Calculated properties

(100)-oriented monoclinic RbGaCr2O8 surface (space group C2/m), outermost layer O, subsurface O, from the bulk band edges by r2SCAN => surface electron affinity 5.98 eV
tetragonal FeNi5Cu2 (space group I4/mmm) by r2SCAN => site moments (Fe) 3.13 μB